Computed values

At the r²SCAN level, the Hf-Co-Ni compound Hf2CoNi (space group No. 38) shows a unit cell volume (8 atoms) of 125.2 Å³ and a volume per atom of 15.65 Å³.

According to r2SCAN+D3(BJ)-ATM, LiLa2AuO2Se2 (space group No. 115) has a volume of the unit cell (8 atoms) of 152.8 Å³.

According to revPBE, orthorhombic SiS2 (space group No. 72) (remark: it relaxed far from the starting structure) has a volume of the unit cell (Z = 4) of 577.8 Å³.

At the PBEsol level, Cd2Hg3S2Te3 (space group No. 8) shows a unit cell volume (20 atoms) of 607.8 Å³.